Computed values

In2CuAgS4 (I-42m) by r²SCAN => mean ε∞ 8.42